DFT results

calcite-type ScBO$_{3}$, neutral B vacancy, B-rich chemical potentials
functional: DFT-r2SCAN
formation energy: 10.08 eV

In$_{7}$AsSb$_{6}$ (space group I$\bar{4}$m2), neutral In vacancy (site 2 of 4), 28-atom supercell, referenced to the pure elements
functional: DFT-r2SCAN
formation energy: 2.97 eV

Fe$_{5}$W$_{2}$SiB$_{2}$ (space group P4/mbm), neutral Si vacancy, Si-rich chemical potentials
functional: DFT-r2SCAN
formation energy: 2.72 eV

Ni$_{4}$Co$_{3}$ (space group I4/mmm), neutral Co vacancy, Co-rich chemical potentials
functional: DFT-r2SCAN
formation energy: 1.55 eV

VNbP (space group P31m), neutral Nb vacancy, 27-atom supercell, referenced to the pure elements
functional: PET-OMAD-S (machine-learned potential)
formation energy: 2.64 eV

Sn$_{2}$Pt$_{2}$NbSc (space group Pmn2$_{1}$), neutral Sc interstitial, 24-atom supercell, referenced to the pure elements
functional: SevenNet-0 (machine-learned potential)
formation energy: -1.09 eV

Ga2Al3 (space group R-3m), neutral Al vacancy (next to 6 Al and 6 Ga), 65-atom cell, Al-rich
functional: DFT (LDA)
remark: doubtful: it includes the strain energy of another functional's geometry
formation energy: 0.35 eV

FeW$_{2}$B$_{2}$ (space group P4/mbm), neutral B vacancy, B-rich chemical potentials
functional: DFT-r2SCAN
formation energy: 1.37 eV

Pb$_{5}$S$_{2}$Se$_{2}$Te (space group Cm), neutral interstitial Li, 30-atom supercell, referenced to the pure elements
functional: DFT-r2SCAN
formation energy: -0.34 eV

SnZn$_{2}$SiP$_{4}$ (space group I$\bar{4}$), neutral Si vacancy, Si-rich chemical potentials
functional: DFT-r2SCAN
remark: ends as P on Si's site beside a vacancy of P
formation energy: 2.34 eV

HfSe3 (space group P21/m), neutral Hf vacancy, Hf-rich
functional: r2SCAN+rVV10
remark: ends as Se on Hf's site beside a vacancy of Se
formation energy: 6.23 eV

TiBi2 (space group Fddd), neutral Ti vacancy, Ti-rich
functional: DFT-r2SCAN
formation energy: 0.89 eV